With PET-MAD corrected by r²SCAN+rVV10, by classical dynamics, we obtain for Tl2CuIrCl6 (R3, rhombohedral) (element: Cu, temperature: 600, vacancies: 0) a log Cu tracer diffusivity (or upper bound) in the defect-free crystal at 600 K of -4.86 log₁₀ of cm²/s, a log₁₀ of the MD-simulated 600 K Cu ionic conductivity σ (defect-free lattice, DFT-corrected machine-learning potential, may be an upper limit) of -0.68 S/cm and an activation energy for Cu diffusion in the perfect crystal from MD with a DFT-corrected potential of 0.15 eV.